Calculated properties

(201)-oriented monoclinic ordered Hf₀.₅Ti₀.₅N surface (space group C2/m) / DFT (r2SCAN) / specific surface energy 1.82 J/m2
trigonal AuAgF₆ (space group P312), calculated at 300 K / DFT (r2SCAN) / cutoff frequency for 50% of the phonon heat transport in 100 nm grains 41 1/cm / cutoff frequency for 90% of the phonon heat transport in 100 nm grains 150 1/cm
cubic InAuZr (space group F4̄3m), -2.25% isotropic strain within the (111) plane / hybrid DFT (HSE06) / calculated band gap 0.61 eV
tetragonal In₂Au₂RhMg₅ (space group P4/mbm) / DFT (r2SCAN) / interband ε_2 at 0.5 eV 142 / interband ε_2 at 0.75 eV 75 / interband ε_2 at 1 eV 47 / interband ε_2 at 1.25 eV 28 / interband ε_2 at 1.5 eV 21 / interband ε_2 at 2 eV 17
rhombohedral K₂BaS₂O₈ (space group R3̄m) / DFT (r2SCAN) / electron DOS effective mass 0.51 m_e / CB effective density of states at room temperature 9.2e+18 per cm³ / spacing of the two lowest CBs 0.62 eV / m_h 10 m_e / hole DOS mass m_dh 15 m_e / effective density of states in the valence band at room temperature 1.5e+21 per cm³
Ca2NiAu3Ga4 (space group P-4m2) / DFT (LDA) (remark: doubtful: it includes the strain energy of another functional's geometry) / ΔH_f -0.56 eV per atom
(100)-oriented tetragonal palladium(II) sulfide surface, top layer 2 S, then 3 Pd, from the bulk band edges / DFT (r2SCAN) / conduction band minimum below the vacuum level 5.08 eV
orthorhombic Ac₂ClF₅ (space group Immm) / DFT (r2SCAN) / F 2p electron count per atom (filled states) 5.5 / mean energy of the filled fluorine 2p states measured from the valence band edge -2.12 eV